Calculated properties

Within DFT-r2SCAN, AgK₅O₂Te (space group #123) is found to have a theoretical smallest direct gap of 1.874 eV.
AlRh₂Sr₂ (space group #71) was studied in DFT-r2SCAN, where its Rh 4d electron count per atom (filled states) equals 8.8, its normalized first moment of the occupied Rh 4d projected density of states about E_F equals -1.96 eV, its Al 3p electron count per atom (filled states) equals 2.2 and its normalized first moment of the occupied Al 3p projected density of states about E_F equals -2.72 eV.